DFT-r2SCAN run on GaLiCs₂Cl₆ (P3̄m1) finished: average volume per atom = 27.6 Å³/atom
r2SCAN+rVV10 run on ZrAs (Fm3̄m), treated as non-magnetic finished: density = 6.84 g/cm³, atomization energy per atom = 5.81 eV atom⁻¹, total density of states (TDOS) at E_F = 0.497 per eV per atom
DFT-HSE06 run on C₈H₄N₄S₂ (P2₁/c) finished: calculated band-gap energy = 2.69 eV
DFT-r2SCAN run on Os₃Pt₂O₇ (Pnma) finished: calculated band-gap energy = 0.00 eV